First-principles data

At the vdW-DF3-opt1 level, RhCuAs (F-43m) shows a unit-cell volume of 183.6 Å³, a number of atoms in the cell of 12 and a volume per atom of 15.30 Å³. At the PBE level, AgCu2Sn (Pmm2) shows a unit cell volume of 132.4 Å³ and a number of atoms in the cell of 8. According to r2SCAN, GaB2AsSb2 (P3m1) has a cell volume V (Z = 1) of 119.0 Å³. According to PBE, HfWTe8 (P422) has a unit-cell volume of 305.9 Å³ and a number of formula units Z of 1. At the r2SCAN level, Cs3PSe2S (Cm) shows a unit-cell volume (14 atoms) of 518.6 Å³. At the HSE06 level, AgGaSTe (I2_12_12_1) shows a conventional cell volume (16 atoms) of 416.8 Å³. According to PET-OMat-S (machine-learned potential), TiIr2PtSi4 (Pm) has a unit cell volume of 122.4 Å³, a number of atoms in the cell of 8 and a volume per atom of 15.29 Å³. According to GAM, Co4Pt4Ni (I4/mmm) has a unit cell volume of 241.8 Å³ and a number of formula units Z of 2. At the MACE-MPA-0 (machine-learned potential) level, CoNiRh4S8 (F-43m) shows a conventional cell volume (Z = 4) of 910.4 Å³ and a volume per atom of 16.26 Å³. At the PBEsol level, TaNiAs (P-62m) shows a cell volume of 125.0 Å³ and a number of atoms in the cell of 9. At the PBEsol level, sulvanite-type copper tantalum telluride shows a unit-cell volume of 201.5 Å³ and a number of atoms in the cell of 8. At the r2SCAN level, ZrSiC2 (P6_3mc) shows a volume of the conventional unit cell of 107.1 Å³ and a number of formula units Z of 2.